Computed values

With r²SCAN, we obtain for Li3WO5H [Cc] a cell volume (Z = 4) of 358.4 Å³.

Calculations on Nb3W3Mo2 [Cmm2] with GGA-PBEsol yield a cell volume (16 atoms) of 258.5 Å³.

With r2SCAN+U, we obtain for NaCeVF6 [P-31c] a cell volume (18 atoms) of 263.3 Å³.

With PBE+D3, we obtain for AuEuSb [P63/mmc] a cell volume (Z = 2) of 152.8 Å³ and a volume per atom of 25.46 Å³.

With HISS, we obtain for HfSe2 [Pnma] a cell volume (12 atoms) of 248.9 Å³ and a volume per atom of 20.74 Å³.

With MACE-MPA-0 (machine-learned potential), we obtain for AgAuSn2Sb2 [P-4m2] a cell volume (6 atoms) of 162.9 Å³.

With PET-OMat-S (machine-learned potential), we obtain for Si3Ge5 [P-43m] a cell volume of 179.1 Å³ and a number of formula units Z of 1.

With GGA-PBEsol, we obtain for Zr4C3P [Pm-3m] a cell volume (Z = 1) of 112.9 Å³.

Calculations on Ta2HfO6 [I4/mmm] with GGA-PBEsol yield a cell volume of 185.0 Å³ and a number of atoms in the cell of 18.

Calculations on Ga2Ir2Fe2TiZr [P-4m2] with GGA-PBEsol yield a cell volume of 110.7 Å³, a number of formula units Z of 1 and a volume per atom of 13.83 Å³.

Calculations on Zn2TlNaF6 [Pmm2] with GGA-PBEsol yield a cell volume of 134.0 Å³, a number of formula units Z of 1 and a volume per atom of 13.40 Å³.

Calculations on Be2GeSi7O18 [P1] with HSEsol yield a cell volume (28 atoms) of 333.2 Å³.